DFT results

Formula; Symmetry; Functional; Result
C10H14N8O5; Pmmn; r²SCAN+rVV10; "electron effective mass m_n* (density of states) 7.4 m_e; effective density of states for electrons at room temperature 5e+20 cm⁻³; gap to the next-higher conduction band 0.00 eV; m_h 3.0 m_e; valence-band density-of-states effective mass 4.6 m_e; valence band effective density of states N_v at room temperature 2.5e+20 cm⁻³"
MnSb2Te4; C2/m; r²SCAN+rVV10; "electron effective mass m_n* (density of states) 1.1 m_e; effective density of states for electrons at room temperature 2.7e+19 cm⁻³; E(next same-spin CB) − E(lowest CB) 0.03 eV; m_h 0.78 m_e; valence-band density-of-states effective mass 1.7 m_e; valence band effective density of states N_v at room temperature 5.6e+19 cm⁻³"
NdCuMgSe3; P2_1/m; DFT-r2SCAN; "electron effective mass m_n* (density of states) 0.51 m_e; effective density of states for electrons at room temperature 9.1e+18 cm⁻³; gap to the next-higher conduction band 0.38 eV; m_h 1.1 m_e; valence-band density-of-states effective mass 2.9 m_e; valence band effective density of states N_v at room temperature 1.2e+20 cm⁻³"
Ca2TbUO6; R3; r²SCAN+U; "electron effective mass m_n* (density of states) 8.2 m_e; effective density of states for electrons at room temperature 5.9e+20 cm⁻³; E(next same-spin CB) − E(lowest CB) 0.00 eV; energy separation to the opposite-spin conduction band minimum 0.21 eV; valence-band density-of-states effective mass 38 m_e; valence band effective density of states N_v at room temperature 5.9e+21 cm⁻³"